Calculated properties

r2SCAN+rVV10 gives the orthorhombic In4Se3(100)/rhombohedral RbErS2(10-11) interface a W_sep of 0.62 J/m2, a minimum atom–atom distance between film and substrate of 2.53 angstrom and a dipole potential step across the interface of 1.98 eV.

r2SCAN+rVV10 gives the tetragonal AlGaAs2(100) [zincblende (110)]/monoclinic Bi2In4S9(001) interface a W_sep of 1.20 J/m2, a minimum atom–atom distance between film and substrate of 2.27 angstrom and a dipole potential step across the interface of 0.00 eV.